c-BN, B-site vacancy complexed with Mg at the B position
functional: PBE0
remark: Mg_B–v_B(0) can rearrange into a lower defect; Mg_B–v_B can rearrange into a lower defect
(-/0) level relative to the valence band maximum: 2.17 eV

BaBiIO₆ [#149]
functional: r²SCAN
ΔE_hull: 32 meV per atom
cohesive energy E_c: 3.82 eV/atom
theoretical density: 6.01 g/cm³
E_form (SOC): -1.243 eV/atom

titanium(101̄0) on strontium stannate (010)
functional: r2SCAN+rVV10 with HSE06 band edges
remark: this method failed a lab check: a barrier's change between two metals on one substrate
n-type barrier height: -0.174 eV
p-type barrier height: 3.75 eV

Fd-3m ZnGa2O4(100) on P4/nmm BaHfN2(001)
functional: r2SCAN+rVV10
shortest interfacial contact distance: 1.88 Å
interface dipole Δ: 3.40 eV

Ag₃RuCl₂F₆ [#12]
functional: HSE06
calculated minimum direct energy gap: 1.10 eV

Pd₃InSb₂ [#63]
functional: r²SCAN
reflectivity (450 nm): 56 %
reflectivity (550 nm): 64 %
reflectivity (633 nm): 65 %
reflectivity (650 nm): 65 %

GaCrTaO₆ [#102], (100) facet, terminated by 3 O over GaCrTa, from the bulk band edges
functional: r²SCAN
valence band maximum below the vacuum level: 6.77 eV

Nb2Co2AlSb [I-42d]
functional: r²SCAN
NN Nb–Co separation: 2.46 Å
NN Co–Al separation: 2.51 Å
NN Co–Sb separation: 2.54 Å

P-1 HfZrO4(001) [baddeleyite (001)] on P4/nmm BiOF(001)
functional: r2SCAN+rVV10
ideal work of separation (W_sep): 1.61 J/m^2
shortest interfacial contact distance: 2.17 Å
interface dipole Δ: 1.25 eV

La2IrZn7 [P-4m2]
functional: r²SCAN
Re ε_r at 633 nm wavelength: -7.8
imaginary part of the dielectric function at 633 nm: 15

Sr3CaSn4O12 [Pm], at 300 K
functional: r²SCAN
median MFP of heat-carrying phonons: 41 nm
median group velocity of heat-carrying phonons: 3.4 km s⁻¹
median lifetime of heat-carrying phonons: 11 ps

Zr2V2C3 [C2/m]
functional: r²SCAN
NN V–C separation: 2.01 Å
NN Zr–C separation: 2.29 Å